Q: What does r2SCAN give for orthorhombic Ca3TaN3 [Cmcm, orthorhombic]?
A: The nearest neighbours (Ta–N) is 1.94 Å and the nearest neighbours (Ca–N) is 2.43 Å.

Task: estimate the r2SCAN+rVV10 result for Im-3m Na(100) on P63mc BeO(10-10).
Answer: shortest distance across 2.34 Å and interface dipole 0.212 eV